Computed values

| formula | symmetry | system | method | remark | result |
|---|---|---|---|---|---|
| I41/amd TiO2 (101) covered by Fm-3m Ar (110) | - | - | r2SCAN+rVV10 with HSE06 band edges | - | hole barrier from Ar into TiO2 -2.69 eV; electron barrier from TiO2 into Ar 4.13 eV |
| two-layer pseudowollastonite (CaSiO3) | C2/c | La dopant on a Ca site (LaCa), site 8f at 0.09 0.24 0.5 | r2SCAN with HSE06 band edges | further charges may be stable | number of unpaired spins in charge state +1 0.00; number of unpaired spins in charge state 0 1 |
| Ti5Sb | P-62m | - | r2SCAN | - | interband part of Im ε(ω) at a photon energy of 0.5 eV 49; interband part of Im ε(ω) at a photon energy of 0.75 eV 41; interband part of Im ε(ω) at a photon energy of 1 eV 48; interband part of Im ε(ω) at a photon energy of 1.25 eV 33; interband part of Im ε(ω) at a photon energy of 1.5 eV 27; interband part of Im ε(ω) at a photon energy of 2 eV 26 |
| Sr2Au4InAl3 | P-4m2 | - | r2SCAN | - | Al 3p orbital occupancy per atom 2.5; centre of gravity of the occupied Al 3p states with respect to the Fermi energy -2.96 eV |
| Mg2Ga5 | I4/mmm | - | r2SCAN | - | density of states at the Fermi level 0.23 per eV per atom |
| RuSi4P4 | P1 | P vacancy, site 1a at 0.16 0.02 0.32 | r2SCAN with HSE06 band edges | - | ZPL (e⁻ capture at q = +1) 1.15 eV; lattice reorganization energy λ (e⁻ capture, initial q = +1) 0.32 eV; mean phonon energy of the q → q − 1 electron-capture transition with q = +1 27 meV; lower bound on the HR factor for electron capture at charge +1 12.0; classical barrier for electron capture by multiphonon emission at a center of charge +1 0.52 eV; emission peak energy for radiative electron capture in charge state +1 0.82 eV |
| NaCuMnTe2 | P3m1 | - | BEEF-vdW | - | mean atomic volume 26 Å3/atom |
| TiCoSi | F-43m | - | SevenNet-l3i5 (machine-learned potential) | - | Voigt–Reuss–Hill shear modulus 44.31 GPa; Young's modulus E in the Hill approximation 123.4 GPa; elastic modulus C11 254.5 GPa; elastic modulus C12 158.8 GPa; elastic modulus C44 42.11 GPa; ν_H 0.392 |